Simulation summary

Calculations on substitutional Si on the As site in xenotime-type HoAsO4 with r2SCAN with HSE06 band edges (remark: further charges may be stable) yield a ZPL energy for electron capture by the 0 charge state of 4.24 eV, a Franck–Condon relaxation energy on electron trapping by the 0 charge state of 1.26 eV, a mean phonon energy of the q → q − 1 electron-capture transition with q = 0 of 64 meV, a lower bound on the Huang–Rhys factor S for electron capture in charge state 0 of 19.6, a classical energy barrier to non-radiative electron capture by the defect in charge state 0 of 1.77 eV and a peak emission energy Eem for electron capture at charge 0 (if radiative) of 2.98 eV.
Calculations on substitutional Zr on the Sc site in Cs2LiScCl6 [R-3m] (Wyckoff position 3b at (0, 0, 0.5)) with r2SCAN+rVV10 with HSE06 band edges (remark: further charges may be stable) yield an E_ZPL (hole capture, initial charge 0) of 4.02 eV, an average phonon energy ⟨ħω⟩ for hole trapping at a defect of charge 0 of 37 meV and an emission peak energy for radiative hole capture in charge state 0 of 3.30 eV.
Calculations on interstitial Ge in Sr2GeO4 [Pna21] with r2SCAN with HSE06 band edges (remark: further charges may be stable) yield an E_ZPL (hole capture, initial charge 0) of 3.04 eV, a Franck–Condon relaxation energy on hole trapping by the 0 charge state of 1.35 eV, an average phonon energy ⟨ħω⟩ for hole trapping at a defect of charge 0 of 47 meV, a S (Huang–Rhys, lower bound) for h⁺ capture at q = 0 of 28.9, a classical barrier ΔEb for non-radiative hole capture in the 0 charge state of 0.52 eV and an emission peak energy for radiative hole capture in charge state 0 of 1.68 eV.
Calculations on substitutional La on the Sr site in SrV2O6 [C2/m] with r2SCAN with HSE06 band edges (remark: The perfect crystal gains by a distortion that a defect or a carrier set off in another calculation, so it is probably unstable at 0 K, and these numbers are for the undistorted form) yield an E_ZPL (hole capture, initial charge 0) of 2.96 eV, a Franck–Condon relaxation energy on hole trapping by the 0 charge state of 0.51 eV, an average phonon energy ⟨ħω⟩ for hole trapping at a defect of charge 0 of 84 meV, a classical barrier ΔEb for non-radiative hole capture in the 0 charge state of 2.96 eV, an emission peak energy for radiative hole capture in charge state 0 of 2.45 eV and a PL FWHM (300 K, hole capture, initial charge 0) of 0.51 eV.